DFT-PBEsol predicts that MnCoCdSi in P4mm (+2.4% biaxial strain in the (100) plane) has a V/N of 13.4 A^3/atom.
DFT-PBEsol predicts that Ni7PdIn4 in P-6m2 has a ΔH_f of -0.07 eV/atom.
DFT-r2SCAN predicts that intermetallic CePd2Al3 in P6/mmm, #191 has a V_zz(Pd) of -2.74 ×10²¹ V/m², a η_Q(Pd) of 0.09, a modulus of the palladium nuclear quadrupole coupling e²Qq/h of 43.7 MHz, a maximum palladium nuclear quadrupole resonance (NQR) frequency of 13.1 MHz, a V_zz(Al) of -1.72 ×10²¹ V/m² and a η_Q(Al) of 0.16.
MACE-MPA-0 (machine-learned potential) gives TlCaSbBr2Cl4 in C2, #5 (uniaxially strained by +3% along [001], zero transverse strain) a strain energy of 1.325 meV/atom and an applied uniaxial stress (σ > 0 for tension) of 0.375 GPa.
HSE06 + spin-orbit coupling predicts that AlSb/Al0.8125Ga0.1875Sb on GaSb(001) has a conduction-band offset (Al0.8125Ga0.1875Sb minus AlSb) of 0.003 eV, a valence-band offset (AlSb minus Al0.8125Ga0.1875Sb) of -0.087 eV, a theoretical band gap of AlSb of 1.456 eV and a theoretical band gap of Al0.8125Ga0.1875Sb of 1.371 eV.
r2SCAN+rVV10 with HSE06 band edges predicts that Im-3m Ta(110) on F-43m CuI(110) (remark: this method failed a lab check: a barrier's change between two metals on one substrate) has a Schottky barrier Φ_n of 1.09 eV and a Schottky barrier Φ_p of 1.46 eV.
DFT-r2SCAN gives intermetallic LaCoIrSn2 in P4/nmm, #129 a resistivity × MFP, worst axis of 66.8 ×10⁻¹⁶ Ω m².
r2SCAN + spin-orbit coupling predicts that BaCaSi (barium calcium silicide) in Pnma, #62 (remark: The undoped crystal's own electrons and holes change the coefficient by 10 μV/K or more up to 10¹⁹ per cm³ at 600 K and up to 10²⁰ at 900 K, and the second set's often at heavier doping and lower temperature too. Those values, of which some even have their sign reversed, hang on the gap, and on giving electrons and holes the same relaxation time. r2SCAN usually makes a gap too narrow. HSE06 gives these bands a gap of 0.68 eV) has a conductivity-to-relaxation-time ratio (undoped, a direction, 300 K) of 0.00022 ×10¹⁸ per Ω m s, a conductivity-to-relaxation-time ratio (undoped, a direction, 600 K) of 0.047 ×10¹⁸ per Ω m s, a conductivity-to-relaxation-time ratio (undoped, a direction, 900 K) of 0.35 ×10¹⁸ per Ω m s, an intrinsic σ/τ along b at room temperature of 0.00056 ×10¹⁸ per Ω m s, an intrinsic σ/τ along b at 600 K of 0.11 ×10¹⁸ per Ω m s and an intrinsic σ/τ along b at 900 K of 0.84 ×10¹⁸ per Ω m s.
r2SCAN+rVV10 predicts that C10H8ClCuN2S in P-1, #2 has an electron effective mass of 8.30 m0.
DFT-r2SCAN predicts that Mg9Si5 (magnesium silicide) in R-3c, #167 has a rigidity modulus of 42.8 GPa, a Young's modulus (Y) of 105 GPa, a Poisson ratio of 0.22, a mass per unit volume of 2.20 g/cm³, a bulk modulus of 62.1 GPa and a universal anisotropy factor A_U of 0.63.
MGGAC predicts that ordered HfS1.5Te0.5 in P3m1, #156 has a theoretical E_g of 0.00 eV.
DFT-r2SCAN gives Zr8N7 (zirconium nitride) in Fm-3m, #225 a mass per unit volume of 7.11 g/cm³, a formation energy ΔE_cp relative to the most competing phases of 12 meV/atom, an atomisation energy per atom of 7.09 eV/atom and a total density of states (TDOS) at E_F of 0.44 per eV per atom.
r2SCAN+U gives MgZnV2O6 (magnesium zinc vanadium oxide) in Cm, #8 a single-crystal elastic constant C44 of 73.5 GPa, a single-crystal elastic constant C55 of 21.4 GPa, a single-crystal elastic constant C66 of 25.9 GPa, a single-crystal elastic constant C15 of 12.5 GPa, a single-crystal elastic constant C25 of -2.0 GPa and a single-crystal elastic constant C35 of 16.6 GPa.
DFT-r2SCAN predicts that V2AlB6 (vanadium aluminum boride) in P6/mmm, #191 has a V/N of 8.0 A^3/atom.
r2SCAN+rVV10 with HSE06 band edges predicts that zirconium-site nickel (Ni_Zr) in ordered ZrSe0.5S1.5 in C2/m, #12 (4i site at (0.25, 0, 0.12), under the growth conditions most favorable for the defect) (remark: further charges may be stable) has a defect formation enthalpy with the Fermi energy at midgap of 1.78 eV.
DFT-r2SCAN predicts that MnNi4Pt4 in I4/mmm has a manganese 3d occupation number per atom of 5.6, an occupied Mn 3d band center relative to the Fermi level of -2.64 eV, a nickel 3d occupation number per atom of 8.7, an occupied Ni 3d band center relative to the Fermi level of -2.02 eV, a platinum 5d occupation number per atom of 9.0 and an occupied Pt 5d band center relative to the Fermi level of -3.52 eV.